Ni6Mg4SiP in R-3m by PBEsol, quasi-harmonic to first order, at constant pressure → isobaric heat capacity Cp at 300 K (PBEsol) 278 J/(mol K)
Ga2PN in P-4m2 by DFT (PBEsol) → standard entropy at 298.15 K 90.00 J/(mol K)